First-principles data

Ba2WReO6 (space group Fm-3m) by DFT-PBEsol -> unit cell volume (Z = 4) 518.0 Å³
VSn2 (space group Fddd) by DFT-PBE -> unit-cell volume 984.9 Å³, number of atoms in the cell 48
BiAlO3 (space group P4mm) by MACE-MPA-0 (machine-learned potential) -> cell volume V (Z = 1) 61.88 Å³
TiCrRu5Ir (space group Amm2) by DFT-PBEsol -> volume of the conventional unit cell (16 atoms) 215.1 Å³, volume per atom 13.44 Å³
Cu2RuO5 (space group I4mm) by r²SCAN+U+rVV10 -> unit cell volume 255.2 Å³, number of formula units Z 2
cobalt (Co) (space group Fm-3m) by DFT-PBE -> cell volume V 43.39 Å³, number of atoms in the cell 4, volume per atom 10.85 Å³
MgScInC2 (space group P-4m2) by rSCAN -> volume of the unit cell (5 atoms) 80.16 Å³
rhombohedral bismuth telluride by r²SCAN+rVV10 -> cell volume V (hexagonal axes, Z = 3) 525.9 Å³
CuPt-ordered InGaSb2 (space group R3m) by SevenNet-l3i5 (machine-learned potential) -> volume of the conventional unit cell (hexagonal axes) 399.8 Å³, number of atoms in the cell 12, volume per atom 33.32 Å³
Mg2Cd4Se3Te3 (space group P3m1) by MACE-MPA-0+D3(BJ) (machine-learned potential) -> cell volume (12 atoms) 374.1 Å³, volume per atom 31.17 Å³
MgZnSe2 (space group P4/mmm) by CHGNet 0.3.0 (machine-learned potential) -> unit cell volume 79.95 Å³, number of formula units Z 1, volume per atom 19.99 Å³
HgMgSe2 (space group I-42d) by OFR2 -> volume of the conventional unit cell 436.9 Å³, number of atoms in the cell 16
Ta2NbTiN4 (space group Pmm2) by DFT-HSE06 -> cell volume 83.29 Å³, number of atoms in the cell 8
WRe (space group Cmmm) by SevenNet-l3i5 (machine-learned potential) -> volume of the conventional unit cell 62.59 Å³, number of atoms in the cell 4
MgSc2Ti (space group Cmmm) by DFT-PBEsol (remark: doubtful: it relaxed to a cell whose proportions differ from the given one's by over 8%) -> conventional cell volume 170.5 Å³, number of formula units Z 2
Y4ZrAl5 (space group P4/mmm) by DFT-r2SCAN -> conventional cell volume 225.8 Å³, number of formula units Z 1, volume per atom 22.58 Å³
TiCu2H (space group P4/nmm) by DFT-r2SCAN -> unit-cell volume 84.24 Å³, number of atoms in the cell 8
CdMnSi2O6 (space group C2/c) by PBE+U -> unit cell volume 518.4 Å³, number of formula units Z 4, volume per atom 12.96 Å³
MgCd2Zn3S6 (space group P3m1) by mBEEF -> conventional cell volume (Z = 1) 267.4 Å³
YCuZnAl2 (space group I4mm) by MACE-MPA-0 (machine-learned potential) -> cell volume V 180.5 Å³, number of formula units Z 2
Tm2YScO6 (space group P-1) by DFT-PBE -> unit cell volume (Z = 2) 278.8 Å³
Cs2SnF4 (space group Fmm2) by DFT-r2SCAN -> volume of the conventional unit cell (28 atoms) 705.0 Å³
ZrSeTe (space group P3m1) by PBE+D3(BJ) -> volume of the conventional unit cell (Z = 1) 79.39 Å³
Ga4AlSbAs4 (space group R3m) by MACE-MPA-0 (machine-learned potential) -> unit cell volume (hexagonal axes) 741.7 Å³, number of formula units Z 3, volume per atom 24.72 Å³
Ba2HfO4 (space group Pnma) by DFT-r2SCAN -> conventional cell volume 599.5 Å³, number of formula units Z 4
Al2BP2As (space group P3m1) by PET-MAD-S 1.6+D3(BJ) (machine-learned potential) -> cell volume V 108.5 Å³, number of formula units Z 1, volume per atom 18.09 Å³
MgHfZnGa (space group Pmmm) by mBEEF -> unit cell volume 68.49 Å³, number of atoms in the cell 4
Nb4Rh4SbP3 (space group P-43m) by DFT-HSE06 -> cell volume (12 atoms) 205.5 Å³
C12H6S6 (space group C2/c) by r²SCAN+D3(BJ) -> unit cell volume (Z = 4) 1316 Å³
InNbP2O8 (space group C2/m) by r²SCAN+rVV10 -> unit cell volume (Z = 2) 360.7 Å³
HfO2 (space group Pca21) by DFT (LDA) -> cell volume (12 atoms) 127.8 Å³, volume per atom 10.65 Å³
calcium ferrite-type strontium indate by PBE0 -> unit cell volume 370.2 Å³, number of atoms in the cell 28